Task: estimate the r2SCAN result for Zr2S (space group P-3m1).
Answer: elastic constant C13 100.7 GPa, elastic constant C33 200.4 GPa, elastic constant C44 75.69 GPa, Poisson's ratio (Hill average) 0.316, longitudinal speed of sound in a polycrystal 5.822 km/s and transverse speed of sound in a polycrystal 3.018 km/s